At the r2SCAN meta-GGA level, BaMg6Al3 (P2_1/c) shows a calculated E_g of 0.00 eV.
At the r²SCAN+rVV10 level, MoSe2 (0001) [P6_3/mmc] on top of SnTe (111) [Fm-3m] shows a work per unit area to separate the interface into two free surfaces of 0.289 J/m^2, a shortest interatomic distance across the interface of 3.19 angstrom and an interface dipole barrier of 0.239 eV.
At the r²SCAN+rVV10 level, CsRuS2 (C2/m) shows a main component V_zz of the EFG tensor at Cs of 5.40 ×10²¹ V/m², an EFG asymmetry parameter η at the Cs site of 0.51, a magnitude of the Cs quadrupole coupling constant of 0.448 MHz, a highest nuclear quadrupole resonance frequency of cesium of 0.093 MHz, a main component V_zz of the EFG tensor at Ru of -13.9 ×10²¹ V/m² and an EFG asymmetry parameter η at the Ru site of 0.04.
At the r2SCAN meta-GGA level, Ba4Au (Cm) shows a Ba 5p electron count per atom (filled states) of 6.0, a band center ε_5p − E_F of occupied Ba states of -14.62 eV, an Au 5d electron count per atom (filled states) of 9.8 and a band center ε_5d − E_F of occupied Au states of -4.49 eV.
At the r²SCAN with spin–orbit coupling level, C3H2O4 (P4_12_12) shows an energy separation of the spin-split valence bands of 2 meV and a conduction-band spin splitting of 0.00 meV.
According to DFT (PBEsol), ZrMnAu4 (C2/m) has a lowest optical-branch frequency at the BZ center (negative for an imaginary mode) of 67.31 1/cm.
At the r2SCAN meta-GGA level, the (100) surface of HfMoAl (Amm2) shows a r2SCAN-calculated energy of nondissociative adsorption of CH4 of -0.14 eV.
At the DFT (PBEsol) level, ZrTi2Ru3 (P4/mmm) shows a lowest optical-branch frequency at the BZ center (negative for an imaginary mode) of 99.90 1/cm, a ρ_ph(300 K) in the ab plane of 6.821 μΩ cm, a phonon resistivity ρ_ph parallel to c at T = 300 K of 8.094 μΩ cm, an electron-phonon coupling parameter of 0.168 and an electron mean free path λ (300 K) of 26.28 nm.